At the r2SCAN+U level, Li4Cr2Sn3V3O16 (space group P1) shows a width of the fully spin-polarized energy window below the VBM of 0.03 eV and a conduction band edge splitting ΔEc between spin channels of 0.72 eV.

According to r2SCAN+rVV10, RbPuTe2 (space group R-3m, #166) has a width of the fully spin-polarized energy window below the VBM of 1.09 eV and a conduction band edge splitting ΔEc between spin channels of 1.21 eV.